Calculations on BaCaLa2O2F6 (R3m, No. 160) with r2SCAN, quasi-harmonic to first order, at constant pressure, with the electrons' part, if any yield a r2SCAN isobaric heat capacity at 300 K of 275 J/(mol K).
Calculations on BaSrAlTaO6 (F-43m, No. 216) with r2SCAN, quasi-harmonic to first order, at constant pressure, with the electrons' part, if any yield a r2SCAN isobaric heat capacity at 300 K of 198 J/(mol K).